Computed values

Task: estimate the r²SCAN result for AgInS2 [R3m].
Answer: in-plane (ab) electron effective mass 0.13 mₑ and electron effective mass along c 0.15 mₑ

Q: What does r2SCAN+rVV10 give for KTlCaCl4 [I4mm]?
A: The in-plane (ab) electron effective mass is 0.69 mₑ.

Task: estimate the r2SCAN+rVV10 result for KTlGa2I4 [P2/m].
Answer: m_e* along [101] 0.23 mₑ, electron m* (∥ b) 0.27 mₑ and m_e* along [10−1] 0.75 mₑ

Q: What does r²SCAN give for Na3Ca2PaO6 [C2/m]?
A: The effective mass of electrons at an angle of 7° to [10−1] is 20 mₑ, the electron m* (∥ b) is 22 mₑ and the effective mass of electrons at an angle of 8° to [101] is 35 mₑ.

Q: What does r²SCAN give for Ba2Ru3O8 [C2/m]?
A: The electron effective mass along c is 4.0 mₑ and the electron m* (∥ b) is 30 mₑ.

Task: estimate the r2SCAN+rVV10 result for K2Bi2SeS3 [P1].
Answer: electron m* at 9° relative to the a axis 0.13 mₑ, effective mass of electrons at an angle of 18° to [1−11] 0.86 mₑ and effective mass of electrons at an angle of 21° to [111] 3.4 mₑ

Task: estimate the r2SCAN+U result for LuNiF6 [C2/m].
Answer: electron effective mass at 8° from the normal to the bc plane 1.3 mₑ, electron m* (∥ b) 2.2 mₑ and electron effective mass in a direction tilted 8 degrees from the c axis 2.8 mₑ

Q: What does r²SCAN give for KGdMo2O8 [P-1]?
A: The effective mass of electrons at an angle of 12° to [1−10] is 11 mₑ, the effective mass of electrons at an angle of 19° to [110] is 24 mₑ and the electron effective mass in a direction tilted 8 degrees from the c axis is 43 mₑ.

Task: estimate the r2SCAN+rVV10 result for Cs4Y3NpS8 [R-3m].
Answer: in-plane (ab) electron effective mass 0.51 mₑ and electron effective mass along c 0.62 mₑ

Q: What does r²SCAN give for NaAlH3 [Imm2]?
A: The electron m* (∥ b) is 0.44 mₑ, the effective electron mass in the a direction is 0.61 mₑ and the electron effective mass along c is 0.78 mₑ.

Task: estimate the r2SCAN+rVV10 result for C12H14N2O6P2Zn [P-1].
Answer: effective mass of electrons at an angle of 3° to [10−1] 4.0 mₑ and electron m* at 28° relative to the a axis 43 mₑ

Task: estimate the r2SCAN+rVV10 result for C18H11F [P21].
Answer: electron m* (∥ b) 2.0 mₑ and conduction-band effective mass along the bc-plane normal 16 mₑ